Simulation summary

r2SCAN+rVV10 with HSE06 band edges predicts that the RuO2(100)/KTbS2(10-14) interface (remark: this method failed a lab check: a barrier's change between two metals on one substrate; 4f levels left out) has an electron barrier height of 2.24 eV and a hole barrier height of 0.90 eV.
DFT (r2SCAN) predicts that HfTa4Nb2 in Ama2 has a reflectivity at 450 nm of 58 %, a reflectivity at 550 nm of 63 %, a reflectivity at 633 nm of 66 % and a reflectivity at 650 nm of 66 %.
DFT (PBEsol) predicts that ZrGeSiN4 in Imma has a mean atomic volume of 10.7 Å3/atom.
MEAM (force field) gives TiNi3Al6 in Amm2 (remark: doubtful: the cell and its end members may not have kept one structure) a formation energy referenced to the I4/mmm phases of Ti2Al3 and Ni2Al3 of 11.49 meV/atom.
DFT (PBEsol) gives CaEuFe4Si4 in Cmmm a lattice parameter along the a axis of 5.528 Å, a b of 9.794 Å, a unit-cell parameter c of 5.525 Å, a ρ of 5.859 g/cm³, an average nearest-neighbor distance ⟨d_NN⟩ of 2.416 Å and a shortest center-to-vertex distance in the Fe coordination polyhedron of 2.256 Å.
DFT (r2SCAN) gives VRuCoSi3 in R3m (remark: without LO-TO splitting) a highest phonon wavenumber at q = 0 (without LO–TO splitting) of 380 cm-1.
PBEsol+DMFT at 600 K with no U on the anions and a fixed double counting, paramagnetic gives NiAlS2 in I2_12_12_1 (double counting: fixed, bands: pbesol, kelvin: 600) a band gap of the paramagnetic state from DMFT of 1.1 eV, a largest long-lived local moment along one axis in paramagnetic DMFT of 0.90 Bohr magnetons and a highest DMFT-calculated instantaneous local moment along the quantization axis of 1.03 Bohr magnetons.
r2SCAN+U predicts that LiCeIn2Cl6 in C2/m has a μ_Ce of 0.99 Bohr magnetons.
DFT (r2SCAN) gives Y2Zn3Ga2 in C2/m a mean Bader atomic volume of yttrium of 16.7 Å³, a mean Bader atomic volume of zinc of 18.3 Å³ and a mean Bader atomic volume of gallium of 22.3 Å³.
a hydrogen-like model (on r2SCAN's band mass) predicts that a Mg interstitial (Mg(i)) in monoclinic Ga2O3 (remark: a hydrogen-like estimate) has a donor ionisation energy E_C − E_D calculated with DD-RSH-CAM of 0.03 eV and a deepest defect level from the nearest band edge (DD-RSH-CAM) of 0.12 eV.
DFT (r2SCAN) gives Ti4Nb2In2C in I4/mmm a main component V_zz of the EFG tensor at C of -0.79 ×10²¹ V/m² and a carbon electric field gradient (EFG) asymmetry parameter of 0.00.
DFT (r2SCAN) gives MgS in R3m (remark: signs depend on the cell's orientation) a piezoelectric matrix element e15 (stress-charge form) of -0.19 C/m2, a piezoelectric matrix element e22 (stress-charge form) of 0.05 C/m2, a piezoelectric matrix element e31 (stress-charge form) of -0.24 C/m2 and a piezoelectric matrix element e33 (stress-charge form) of 0.55 C/m2.
DFT (r2SCAN) predicts that La8Ag2Al in C2/m has a closest La–Ag contact distance of 2.99 Å and a closest La–Al contact distance of 3.26 Å.
DFT (r2SCAN) predicts that MnIr4Al5 in P4/mmm has a slope of ln(magnetic moment) vs. ln(volume) of 1.61 and a B of 194 GPa.
r2SCAN+U predicts that ZnNi2O4 in I4_1/amd has a Ni NQCC (absolute value) of 18.6 MHz, a position of the highest-frequency peak in the nickel NQR spectrum of 9.45 MHz, a main component V_zz of the EFG tensor at O of -4.79 ×10²¹ V/m², an oxygen electric field gradient (EFG) asymmetry parameter of 0.12, an O NQCC (absolute value) of 2.96 MHz and a position of the highest-frequency peak in the oxygen NQR spectrum of 0.886 MHz.
r2SCAN with HSE06 band edges predicts that a Se-on-Cd antisite defect (SeCd) in ordered Cd0.125Zn0.875Se in F-43m (remark: further charges may be stable) has a zero-phonon line (ZPL) for electron capture at q = +1 of 1.46 eV, a Franck–Condon shift for electron capture at charge +1 of 0.42 eV, a mean phonon energy of the q → q − 1 electron-capture transition with q = +1 of 22 meV, a lower bound on the Huang–Rhys factor S for electron capture in charge state +1 of 18.9, a classical activation energy for non-radiative electron capture by a centre of charge +1 of 0.65 eV and a photoluminescence peak energy for radiative recombination of a conduction-band electron with the defect in charge state +1 of 1.04 eV.